At the r²SCAN+U level, orthorhombic AuCrF₃ (space group Pmmn, orthorhombic) shows a cell volume (40 atoms) of 545.2 Å³ and a volume per atom of 13.63 Å³.
According to PBEsol, monoclinic As₄Rh₃V (space group Pm, monoclinic) has a unit-cell volume of 121.3 Å³ and a number of atoms in the cell of 8.
According to r2SCAN, orthorhombic CuNiV₂ (space group Cmme, orthorhombic) has a cell volume V (Z = 16) of 766.1 Å³.
At the PBEsol level, hexagonal AlC₂InV₄ (space group P-6m2, hexagonal) shows a cell volume V (8 atoms) of 98.82 Å³ and a volume per atom of 12.35 Å³.
At the rVV10 level, AlC₃Ta₄ MAX phase shows a unit cell volume (Z = 2) of 210.1 Å³.
According to HSE06, cubic Ag₄NbPt (space group F-43m, cubic) has a unit cell volume (24 atoms) of 412.5 Å³ and a volume per atom of 17.19 Å³.
According to PBEsol, monoclinic BiNbO₄ (space group P2/c, monoclinic) has a conventional cell volume (Z = 2) of 156.5 Å³ and a volume per atom of 13.05 Å³.
At the r2SCAN level, rhombohedral C₅Ge₂Sn₉ (space group R3m, rhombohedral) shows a cell volume V (hexagonal axes, Z = 3) of 980.7 Å³ and a volume per atom of 20.43 Å³.